| compound | symmetry | theory | cell volume V (Z = 6) [Å³] |
|---|---|---|---|
| WTa | No. 38 | PET-OMat-S (machine-learned potential) | 205.2 |